Calculations on ZrCuSi (Pnma) with r2SCAN meta-GGA yield a ZPE-induced relative change in equilibrium volume of 0.47 % of volume, a 300 K volume of 15.58 Å3/atom, a crystal density (300 K) of 6.49 g/cm^3, a static-lattice bulk modulus of 155 GPa, a bulk modulus (0 K) of 152 GPa and a bulk modulus (300 K) of 149 GPa.